DFT results

formula, symmetry, system, method, coefficient of the T-linear term in the electronic heat capacity [mJ/(mol K²)]
Ru6Mo, "C2/m, no. 12", -2.4% biaxial strain in the (001) plane, PBEsol+DMFT, 19.775
C14 TaCo2, P63/mmc, "+4.5% uniaxial strain along [11-20], other dimensions held", PBEsol+DMFT, 14.616
TiPt2Ga, P63/mmc, -, PBEsol+DMFT, 5.564
Al5Ni2Pt2Ru, "P4mm, no. 99", -, PBEsol+DMFT, 8.40